Calculated properties

Formula	Space group	Functional	Remark	Formation energy per atom [eV atom⁻¹]	lab value
Pr2Pd3Ge5	Ibam	r2SCAN	-	-0.8	-
IrO2	P42/mnm	B3LYP	-	-0.9	formation enthalpy -241.5 kJ/mol (298 K)
ordered Sc0.5Ga0.25Al0.25N	P4/mmm	r2SCAN	-	-1.4	-
La2Co3	Immm	r2SCAN	-	0.0	-
TaMoAu2	Pmmm	PBEsol	-	0.1	-
Ce4N2SCl	P2/m	r2SCAN	-	-1.9	-
Ba2ZrS4	I4/mmm	PBEsol	-	-2.0	-
TlInGa2F8	P-3m1	r2SCAN	-	-2.4	-
ordered CuInS0.5Se1.5	P1	PET-OMat-S+D3(BJ) (machine-learned potential)	-	-0.4	-
HfTe4	P21/m	HSE06	-	-0.6	-
Ba3MgIr2O9	P-3m1	r2SCAN	-	-2.1	-
KFe2PdBr8	Cm	r2SCAN+U+rVV10	-	-0.8	-
AcSiS3	P21/c	r2SCAN+rVV10	-	-1.7	-
In4GaScAs6	Pmm2	PBEsol	-	-0.3	-
TaWRuNi5	Amm2	HSE06	-	-0.1	-
BiB2Se6	P-1	r2SCAN+rVV10	-	-0.2	-
LaY2Rh3C6	C2	HSE06	-	-0.5	-
BaSnNbN3	P21/c	r2SCAN	-	-0.9	-
Rb2RhU3O12	R-3m	r2SCAN	-	-2.7	-
Ca2InNbO6	P21/c	revPBE+D3	-	-2.6	-
CuAgCdSiSe2Te2	Ama2	PET-OMat-S+D3(BJ) (machine-learned potential)	-	-0.2	-
NdZnAsO	P4/nmm	r2SCAN	-	-2.0	-
MnRuSi	Cm	SevenNet-l3i5 (machine-learned potential)	-	-0.4	-
TiSn3S4Se4	P3m1	SCAN+rVV10	-	-0.6	-
Hf2V2W3	R-3m	HSE06	-	0.1	-
Ag3Mg4F12	Im-3	r2SCAN	-	-2.9	-
BaAg2Ge2	I4/mmm	r2SCAN	-	-0.4	-
Sc4Ir3Pt	P4/mmm	r2SCAN	-	-1.2	-
ordered Ga2S1.5SeTe0.5	Cm	HSE06+D3(BJ)	doubtful: it includes the strain energy of another functional's geometry	-0.6	-
Ti2S2SeTe	P3m1	LDA	-	-1.2	-
LiAcPuO5	C2/c	r2SCAN	-	-3.0	-
orthorhombic aluminum molybdate	-	r2SCAN	-	-2.5	-